{"compound": "KFe2S3", "space_group": "Cmcm", "method": "r2SCAN meta-GGA", "largest spin moment within a sphere [μB]": 3.07, "best other order less best altermagnet [meV per magnetic atom]": -4.0}
{"compound": "kesterite-type Ag2ZnGeSe4", "system": "substitutional F impurity at the Se site, in the growth that favours it most", "method": "r2SCAN with HSE06 band edges", "formation energy with Fermi level at valence band top (charge +1) [eV]": 0.43, "formation energy with Fermi level at valence band top (charge 0) [eV]": 1.59, "formation energy with Fermi level at valence band top (charge -1) [eV]": 2.33}
{"compound": "TiTaCo2Al4", "space_group": "Pmm2", "system": "substitutional Nb impurity at the Ta site, 1 in 4", "method": "HISS+SOC", "density of states within about 0.4 eV of the Fermi level [states/eV per atom]": 0.226}
{"compound": "orthorhombic PdSe2", "system": "electrons in the conduction band", "method": "r2SCAN + spin-orbit coupling", "remark": "The undoped crystal's own electrons and holes change the coefficient by 10 μV/K or more up to 10²⁰ per cm³ at 300 K, up to 10²⁰ at 600 K and up to 10²⁰ at 900 K, and the second set's often at heavier doping and lower temperature too. Those values hang on the overlap, and on giving electrons and holes the same relaxation time. r2SCAN can close a real gap. HSE06 gives these bands a gap of 0.57 eV", "highest power factor over relaxation time (with a coefficient of at least 100 microvolt per K, 300 K) [×10¹⁰ W/(m K² s)]": 9.2, "highest power factor over relaxation time (with a coefficient of at least 100 microvolt per K, 600 K) [×10¹⁰ W/(m K² s)]": 24}
{"compound": "ZrTi2Au", "space_group": "P42/mmc", "method": "r2SCAN meta-GGA", "sizes of spin moments (with spin-orbit coupling, Ti) [μB]": 0.46}
{"compound": "La3BS6", "space_group": "Cmc21", "method": "HSE06 hybrid DFT", "theoretical least direct gap [eV]": 2.76, "theoretical band gap with spin-orbit coupling [eV]": 2.72}
{"compound": "Sr3WN4", "space_group": "Pmn21", "system": "substitutional Li impurity at the Sr site, site 2a at 0 0.14 0", "method": "r2SCAN with HSE06 band edges", "remark": "further charges may be stable", "zero phonon line (electron capture at charge 0) [eV]": 2.55, "relaxation energy (electron capture at charge 0) [eV]": 0.37, "mean phonon energy (electron capture at charge 0) [meV]": 56, "lower bound on the Huang Rhys factor (electron capture at charge 0)": 6.6, "classical barrier to nonradiative capture (electron capture at charge 0) [eV]": 3.23, "emission peak if radiative (electron capture at charge 0) [eV]": 2.18}
{"compound": "Zr2NbSe6", "system": "Te substituting for Se (next to 1 Nb and 2 Zr) in a sheet, 1 in 18", "method": "r2SCAN meta-GGA", "lattice constant a [Å]": 3.711, "lattice constant b [Å]": 19.34, "height between the outermost atoms [Å]": 3.515, "mean distance from the doped site to its 3 nearest neighbours [Å]": 2.882, "change in area per atom [%]": 0.622}
{"compound": "Rb2PdAgF6", "space_group": "I4/mmm", "system": "neutral Ag self-interstitial, 30-atom cell", "method": "DFT (PBEsol)", "density of states within about 0.4 eV of the Fermi level [states/eV per atom]": 0.222}
{"compound": "(331)-oriented fluorite-type CoSi2 surface", "space_group": "Fm-3m", "system": "no spin", "method": "DFT (PBEsol)", "work function [eV]": 4.94, "measured": "CoSi2 (Fm-3m): work function = 4.62 eV (polycrystal)"}
{"compound": "PdPt2Ga2", "space_group": "R-3m", "method": "r2SCAN meta-GGA", "field gradient Vzz (Pd) [×10²¹ V/m²]": -2.60, "field gradient's asymmetry (Pd)": 0.00, "quadrupole coupling size (Pd) [MHz]": 41.6, "highest NQR line (Pd) [MHz]": 12.5, "field gradient Vzz (Ga) [×10²¹ V/m²]": 6.97, "field gradient's asymmetry (Ga)": 0.00}
{"compound": "Cs4TeHI", "space_group": "I4mm", "method": "r2SCAN meta-GGA", "elastic Debye temperature [K]": 103.3}
{"compound": "In4S3", "space_group": "Pnnm", "method": "HSE06 + spin-orbit coupling", "undoped carriers of each sign (600 K) [per cm³]": 9e+14, "undoped carriers of each sign (900 K) [per cm³]": 5.6e+16}
{"compound": "BaSrH3Br", "space_group": "P3m1", "method": "r2SCAN meta-GGA", "energy above hull [meV/atom]": 29, "cohesive energy [eV/atom]": 3.17, "density [g/cm³]": 4.26}
{"compound": "Ba2MnScTe5", "space_group": "Cmc21", "method": "r2SCAN+rVV10", "elastic constant (C44) [GPa]": 8.1, "elastic constant (C55) [GPa]": 27.7, "elastic constant (C66) [GPa]": 18.4}
{"compound": "Na2YbGeO4", "space_group": "I-42m", "system": "at 600 K", "method": "r2SCAN meta-GGA", "cubic forces at classical thermal displacements percent of harmonic": 28, "four phonon percent of heat carrying phonons scattering": 11, "tunnelling percent of conductivity": 9}